Within PET-OMat-S (machine-learned potential), Ca3CS (space group #221) is found to have a cell volume V (5 atoms) of 118.3 Å³.
Cu2ZnGeTe4 (space group #40) was studied in PBEsol, where its unit cell volume (Z = 4) equals 852.5 Å³.